formula; space group; system; functional; remark; result
cubic Ti2WAl; Fm-3m, No. 225; -; r2SCAN; -; "single-crystal elastic constant C11 235 GPa; single-crystal elastic constant C12 132 GPa; single-crystal elastic constant C44 70.0 GPa"
LaY2Si6; P6/mmm; -; r2SCAN; -; "average Bader volume per La atom 21.2 Å^3; average Bader volume per Y atom 16.0 Å^3; average Bader volume per Si atom 21.1 Å^3"
Sn2IF3; Cmcm; -; r2SCAN; -; "nearest-neighbour bond length d(Sn–F) 2.13 Å; nearest-neighbour bond length d(Sn–I) 3.52 Å"
rhombohedral ordered BaGa0.5Al0.5; R3m, No. 160; under biaxial strain of +1.5% in the (0001) plane; PET-OMat-S (machine-learned potential); -; lowest q = 0 optical phonon frequency ν_opt (minus sign if imaginary) 48.79 cm⁻¹
tetragonal K2HgSnPo4; I-42m, No. 121; -; r2SCAN+rVV10; -; density of states at the Fermi level with spin-orbit coupling 0.03 per eV per atom
trigonal MgLaPt2P2; P-3m1, No. 164; at the lattice parameters of MgLaNi2P2; PBEsol; -; lowest q = 0 optical phonon frequency ν_opt (minus sign if imaginary) 76.58 cm⁻¹
SrMg30MnO32; P4/mmm; -; r2SCAN+U; -; "principal component of the electric field gradient at the strontium site 0.39 ×10²¹ V/m²; electric field gradient asymmetry η at the strontium nucleus 0.00; unsigned quadrupole coupling constant (QCC) of Sr 2.86 MHz; highest pure quadrupole resonance frequency of strontium 0.477 MHz; principal component of the electric field gradient at the manganese site 1.35 ×10²¹ V/m²; electric field gradient asymmetry η at the manganese nucleus 0.00"
orthorhombic CaBi2(021) surface; Cmcm, No. 63; -; r2SCAN+rVV10; -; workfunction 4.19 eV
monoclinic CsCu2TcBr8; C2/m, No. 12; -; r2SCAN+rVV10; -; "convex hull distance ΔE_hull 78 meV/atom; atomization energy per atom 3.02 eV/atom; calculated density 4.57 g/cm3"
Fm-3m LiBr(100)/P-62m CaP(10-10) interface; -; -; r2SCAN+rVV10; -; "work of interfacial separation 0.792 J/m²; smallest cross-interface atomic separation 2.38 Å; interface dipole Δ 0.0864 eV"
orthorhombic Ca3Sb4; Fdd2, No. 43; -; r2SCAN+rVV10; -; density of states at the Fermi level with spin-orbit coupling 0.25 per eV per atom
Ba2Rh5Si4; Fmmm; -; r2SCAN; -; "average Ba Bader charge 1.28 e; average Rh Bader charge -0.93 e; average Si Bader charge 0.51 e"
Sn14.5Al11.5Ga11.1O62.9 glass; -; -; r2SCAN+rVV10; "a learned potential made the glass; this method failed its lab check; its conductivities tend to be low"; kAF (T = 600 K) 1.03 W/(m·K)
hexagonal Ce3AgSiS7; P63, No. 173; at T = 600 K; r2SCAN; -; "percentage ratio of third-order to harmonic forces under classical thermal sampling 25; four-phonon share of heat-carrying phonon scattering in per cent 14; percentage contribution of tunneling to thermal conductivity 25"
CePmCl5; P21/m; -; r2SCAN+U; 4f levels left out; "convex hull distance ΔE_hull 0.0 meV/atom; calculated density 4.03 g/cm3; net magnetic moment excluding Pm 4f moments 2 μB per formula unit"
AgBiFe2O6(O2); P1; -; PBEsol+U; signs depend on the cell's orientation; "piezoelectric strain tensor component d31 2.9 pC/N; piezoelectric strain tensor component d32 0.5 pC/N; piezoelectric strain tensor component d33 -4.8 pC/N; piezoelectric strain tensor component d34 4.5 pC/N; piezoelectric strain tensor component d35 5.5 pC/N; piezoelectric strain tensor component d36 14.0 pC/N"